Task: estimate the r2SCAN result for Dy4Pd3AgBi4 intermetallic in P-43m (remark: 4f moments left out).
Answer: magnetic moment per formula unit 0.00 μB

Q: What does r2SCAN give for Ni9N in C2/m?
A: The magnetic moment per formula unit is 0.00 μB.

Task: estimate the PBE result for Cs3PO4 in Pmmn.
Answer: magnetic moment per formula unit 0.00 μB

Q: What does r2SCAN give for iridium silicide (Ir2Si) in Fm-3m?
A: The magnetic moment per formula unit is 0.00 μB.

Task: estimate the revPBE result for rhombohedral FeF3 in R-3c (remark: not the ground state).
Answer: magnetic moment per formula unit 5.00 μB

Task: estimate the r2SCAN result for Ba3Pb5 intermetallic in Cmcm.
Answer: magnetic moment per formula unit 0.00 μB

Q: What does r²SCAN+rVV10 give for NaAgThS3 in C2/m?
A: The magnetic moment per formula unit is 0.00 μB.

Q: What does r2SCAN give for Mn2SeO4F2 in C2/c?
A: The magnetic moment per formula unit is 0.00 μB.

Task: estimate the r2SCAN result for Gd4CN2Se in R-3m (remark: the magnetic order is undecided).
Answer: magnetic moment per formula unit 0.00 μB

Q: What does rev-vdW-DF2+U+SOC give for tantalum vanadium oxide (Ta2VO6) in C2/m (remark: other calculations of this phase find no net moment)?
A: The magnetic moment per formula unit is 3.00 μB.

Task: estimate the PBEsol result for RuCo2Ni intermetallic in Cm (remark: another spin order may be lower).
Answer: magnetic moment per formula unit 2.92 μB

Task: estimate the r2SCAN result for Ca2InSbN4 in Pmn21.
Answer: magnetic moment per formula unit 0.00 μB